We ran r²SCAN on Pt₅Mg₆ [Cmmm] and found that its ρλ along the worst axis is 27.0 ×10⁻¹⁶ Ω m².

We ran r²SCAN on BaRhPtGe2 [I-4m2] and found that its ρλ along the worst axis is 25.7 ×10⁻¹⁶ Ω m².

When Cr₅HfP₃ [P2₁/m] is calculated with r²SCAN, the ρλ along the worst axis is 55.4 ×10⁻¹⁶ Ω m².

We ran r²SCAN on NiCu4Zn4 [I4/mmm] and found that its ρλ along the worst axis is 8.00 ×10⁻¹⁶ Ω m².

We ran r²SCAN on SnPt₂Ni₂Si [P4mm] and found that its ρλ along the worst axis is 28.5 ×10⁻¹⁶ Ω m².

When InIr₄Y₅ [P4/mmm] is calculated with r²SCAN, the ρλ along the worst axis is 21.1 ×10⁻¹⁶ Ω m².

When Au₂RhSr₈ [C2/m] is calculated with r²SCAN, the ρλ along the worst axis is 46.3 ×10⁻¹⁶ Ω m².

When CuNi₆Zr₂ [C2/m] is calculated with r²SCAN, the ρλ along the worst axis is 16.7 ×10⁻¹⁶ Ω m².

We ran r²SCAN on PbAuLa [P6₃/mmc] and found that its ρλ along the worst axis is 142 ×10⁻¹⁶ Ω m².

We ran r2SCAN+U on TiRhMnO₆ [P-31c] and found that its ρλ along the worst axis is 100 ×10⁻¹⁶ Ω m² and its spin polarisation of the current is 100 %.

We ran r²SCAN on Al₄Pd₂MgSc [Amm2] and found that its ρλ along the worst axis is 18.2 ×10⁻¹⁶ Ω m².

When GaIrNb [P-6m2] is calculated with r²SCAN, the ρλ along the worst axis is 17.0 ×10⁻¹⁶ Ω m².

When Ca2Pt3Ga4Si [P-4m2] is calculated with r²SCAN, the ρλ along the worst axis is 40.3 ×10⁻¹⁶ Ω m².

When Ga₇InBa₂ [P-4m2] is calculated with r²SCAN, the ρλ along the worst axis is 48.7 ×10⁻¹⁶ Ω m².

When Y4Mg5Ag [C2/m] is calculated with r²SCAN, the ρλ along the worst axis is 26.4 ×10⁻¹⁶ Ω m².

We ran r²SCAN on Zn₂MgSrGe₂ [P-3m1] and found that its ρλ along the worst axis is 189 ×10⁻¹⁶ Ω m².

We ran r²SCAN on Sn₂Pd₆Sc [C2/m] and found that its ρλ along the worst axis is 23.4 ×10⁻¹⁶ Ω m².

We ran r²SCAN on ZrNi2Pt [I-4m2] and found that its ρλ along the worst axis is 16.6 ×10⁻¹⁶ Ω m².

We ran r²SCAN on SrIrZnSn [R3m] and found that its ρλ along the worst axis is 98.2 ×10⁻¹⁶ Ω m².

We ran r²SCAN on MnNb₃ [Immm] and found that its ρλ along the worst axis is 15.0 ×10⁻¹⁶ Ω m².

When Pt₃RuPu₂Si₄ [P-4m2] is calculated with r²SCAN, the ρλ along the worst axis is 66.6 ×10⁻¹⁶ Ω m².

When Sr2RhCu2 [Immm] is calculated with r²SCAN, the ρλ along the worst axis is 35.9 ×10⁻¹⁶ Ω m².

We ran r²SCAN on Cu5Zn [C2/m] and found that its ρλ along the worst axis is 7.76 ×10⁻¹⁶ Ω m².

We ran r²SCAN on Pd₂La [Cmcm] and found that its ρλ along the worst axis is 30.7 ×10⁻¹⁶ Ω m².

We ran r²SCAN on Al₇Ga₄Ca₃ [C2/m] and found that its ρλ along the worst axis is 31.7 ×10⁻¹⁶ Ω m².

We ran r²SCAN on NiAs-type PtSb [P6₃/mmc] and found that its ρλ along the worst axis is 11.2 ×10⁻¹⁶ Ω m².

We ran r²SCAN on Al₂Ni₇Ca₃ [R-3m] and found that its ρλ along the worst axis is 20.7 ×10⁻¹⁶ Ω m².

When RhZr₆Se₂ [P-62m] is calculated with r²SCAN, the ρλ along the worst axis is 51.0 ×10⁻¹⁶ Ω m².

We ran r²SCAN on Cu₆Pd₁₂Ta [R-3] and found that its ρλ along the worst axis is 23.4 ×10⁻¹⁶ Ω m².

We ran r²SCAN on ZnNb₄B [P4/mcc] and found that its ρλ along the worst axis is 17.0 ×10⁻¹⁶ Ω m².

We ran r²SCAN on ZrIr₂Ge [Cmcm] and found that its ρλ along the worst axis is 24.1 ×10⁻¹⁶ Ω m².

When Ag₃Ca₂ [Cmce] is calculated with r²SCAN, the ρλ along the worst axis is 21.7 ×10⁻¹⁶ Ω m².